Formula  Space group  Case  Theory  Remark  Surface energy γ [J/m²]
(100) N₄W₃Zr₃ surface  C2  11.8 Å film  HSE12s  doubtful: it includes the strain energy of another functional's geometry  2.1
(102) AlSb surface  P4̄2₁m  -  r2SCAN+rVV10  -  0.6